First-principles data

## Al3 Mo4 O20 U1 in P-1, no. 2
r²SCAN results
volume: 15.0 Å³/atom

## Cu1 Ni4 Pt15 in P4/mmm, no. 123
r²SCAN results
partial DOS of Ni 3d states at EF per eV and Ni atom: 1.86
partial DOS of Pt 5d states at EF per eV and Pt atom: 0.98
partial DOS of Cu 3d states at EF per eV and Cu atom: 0.28

## C2H3KS3 in P21/c, no. 14, free holes
r²SCAN with spin–orbit coupling results
remark: The holes are so heavy that they may hop rather than move in bands, which the calculation assumes
peak thermoelectric power factor per relaxation time at 300 K: 4.6 ×10¹⁰ W/(m K² s)
peak thermoelectric power factor per relaxation time at 600 K: 3.8 ×10¹⁰ W/(m K² s)
peak thermoelectric power factor per relaxation time at 900 K: 3.7 ×10¹⁰ W/(m K² s)

## Ta(110) on Al2O3(11−20) (corundum structure)
r²SCAN+rVV10 results
remark: this method failed a lab check: a work of adhesion's change between two substrates
interfacial work of separation: 2.42 J/m2
Wad (capped at 2γ_metal): 2.42 J/m2
θc: 98.8 deg

## CrB3 in R-3m
HSE06 results
D(E) averaged from about 0.2 eV below to about 0.2 eV above EF: 0.048 states/eV per atom

## NH4B6PO10(OH)4·H2O in P-1, no. 2
r²SCAN+rVV10 results
elastic constant C24: 1.3 GPa
elastic constant C25: 7.7 GPa
elastic constant C26: -16.8 GPa
elastic constant C34: -8.0 GPa
elastic constant C35: 24.8 GPa
elastic constant C36: -13.5 GPa

## Cu4 Pt1 Y1 in F-43m, no. 216
r²SCAN results
Im ε_inter at ħω = 3 eV: 12
Im ε_inter at ħω = 5 eV: 8.2

## Ca1 Mg6 Pd1 in P4/mmm, no. 123
HSE06 results
D(E) averaged from about 0.2 eV below to about 0.2 eV above EF: 0.449 states/eV per atom

## Bi1 Ni2 Y5 in I4/mcm, no. 140, (101) surface plane, terminated by Y over Ni
r²SCAN results
work function: 2.87 eV

## Au3 Na1 Se4 Ti1 in P-43m, no. 215
r²SCAN+rVV10 results
calculated direct band gap with SOC: 0.61 eV

## Ag1 Ni5 in Cmmm, no. 65
PET-OMat-S (machine-learned potential) results
lowest optical-branch frequency at the BZ center (negative for an imaginary mode): 131.1 cm⁻¹

## Nb1 S2 Se2 W1 in Cm, no. 8, sulfur-site arsenic (site 3 of 4), site fraction 1/8
r²SCAN+D3(BJ) results
D(E) averaged from about 0.4 eV below to about 0.4 eV above EF: 0.424 states/eV per atom

## PtSiS in P213
r²SCAN results
number of 5d electrons per platinum atom in filled states: 8.7
normalized first moment of the occupied Pt 5d projected density of states about the VBM: -3.69 eV
number of 3p electrons per silicon atom in filled states: 2.5
normalized first moment of the occupied Si 3p projected density of states about the VBM: -3.72 eV
number of 3p electrons per sulfur atom in filled states: 4.5
normalized first moment of the occupied S 3p projected density of states about the VBM: -3.97 eV

## F6 Fr2 Th1 in Immm, no. 71
HSE06 results
calculated band gap: 7.93 eV

## Mg3N2 in Ia-3
r²SCAN results
rms displacement of N along one axis at 0 K: 5.3 pm
rms displacement of N along one axis at 300 K: 6.6 pm
rms displacement of Mg along one axis at 0 K: 4.9 pm
rms displacement of Mg along one axis at 300 K: 6.8 pm

## F4 Mn1 Zn1 in P21/c, no. 14
r²SCAN+U results
E_f: -2.78 eV/atom

## NaAgCdS2 in P2/m
r²SCAN+rVV10 results
volume: 21.1 Å³/atom

## Ag2 Cs2 Te4 U1 in C2/m, no. 12
r²SCAN+rVV10 results
electron DOS effective mass: 2.9 m_e
conduction band effective density of states Nc at 300 K: 1.3e+20 cm^-3
energy of the next same-spin conduction band above the lowest conduction band: 0.13 eV
separation between the spin-up and spin-down conduction band minima: 1.12 eV
hole effective mass: 0.82 m_e
hole DOS effective mass: 0.88 m_e

## InGeMoO6 in P42nm
r²SCAN+U results
energy above the convex hull: 43 meV atom⁻¹
calculated density: 6.35 g/cm³

## B3 K1 O6 Zn1 in P-1, no. 2, T = 300 K
r²SCAN results
cutoff frequency for 50% of the phonon heat transport in 100 nm grains: 56 cm⁻¹
cutoff frequency for 90% of the phonon heat transport in 100 nm grains: 173 cm⁻¹

## Ag3Cd3Ga11Te20 in R3
HSE06 results
calculated band gap: 1.92 eV

## Al2 Ga5 Mg2 in P-1, no. 2
r²SCAN results
elastic constant C44: 21.4 GPa
elastic constant C55: 20.8 GPa
elastic constant C66: 20.2 GPa
elastic constant C14: 7.1 GPa

## Bi2Mg4O9 in P-3c1, electrons
r²SCAN with spin–orbit coupling results
thermopower at 600 K for a doping level of 1e+18 cm⁻³: -446 μV/K
thermopower at 600 K for a doping level of 1e+19 cm⁻³: -254 μV/K

## K4 Li2 Na2 Se3 Te1 in Fmm2, no. 42
r²SCAN results
total (electronic + ionic) dielectric constant: 9.7

## Sc2Cu2Zn3 in C2/m, (001) surface, ending in half a plane of Zn over Sc
r²SCAN results
work function: 3.90 eV

## Ge1 Mg1 Te2 in R-3m, no. 166
r²SCAN+rVV10 results
shear modulus μ: 33.1 GPa
Young's modulus of elasticity: 82.1 GPa
Poisson's ratio: 0.24
calculated density: 5.52 g/cm³
K: 53.0 GPa
A^U: 0.45

## silver hexafluorotantalate (001) covered by monoclinic HZO(001) [ferroelectric hafnia (100)]
r²SCAN+rVV10 with HSE06 band edges results
hole barrier from the film into the substrate: -0.09 eV
electron barrier from the substrate into the film: 0.43 eV

## Ir3Ge2P2 in P21/c
r²SCAN results
bare conduction-electron plasma energy Ep: 3.19 eV
minimum unscreened plasma energy over polarizations: 2.46 eV
energy of the lowest plasmon mode: 21.90 eV
solar absorptivity of the opaque material: 51 %
luminous transmittance T_lum for a 10 nm thin film: 26 %
spectral width of the hyperbolic regime: 0.00 eV

## Zr3RhCu2 in Cmmm
r²SCAN results
ε1 at 633 nm: -8.8
imaginary permittivity ε″ at 633 nm: 15

## Ba4 Pb1 S5 in I4, no. 79
r²SCAN+rVV10 results
number of 5p electrons per barium atom in filled states: 6.0
normalized first moment of the occupied Ba 5p projected density of states about the VBM: -11.72 eV
number of 6s electrons per lead atom in filled states: 1.9
normalized first moment of the occupied Pb 6s projected density of states about the VBM: -6.44 eV
number of 6p electrons per lead atom in filled states: 1.6
number of 3p electrons per sulfur atom in filled states: 5.3

## Ag1 P1 Pd5 in P4/mmm, no. 123
r²SCAN results
Im ε_inter at ħω = 0.5 eV: 42
Im ε_inter at ħω = 0.75 eV: 40
Im ε_inter at ħω = 1 eV: 38
Im ε_inter at ħω = 1.25 eV: 31
Im ε_inter at ħω = 1.5 eV: 24
Im ε_inter at ħω = 2 eV: 17

## CsTl3Br4 in Cmmm
r²SCAN+rVV10 results
avg. Bader vol. (Cs): 38.2 Å^3
avg. Bader vol. (Tl): 34.2 Å^3
avg. Bader vol. (Br): 41.5 Å^3